Calculated properties

compound, symmetry, theory, result
Rb2NaRhBr6, P-3m1, r²SCAN, conventional cell volume 333.1 Å³; number of formula units Z 1
La₂AuIn, Fm-3m, GGA-PBE, conventional cell volume 471.5 Å³; number of formula units Z 4; volume per atom 29.47 Å³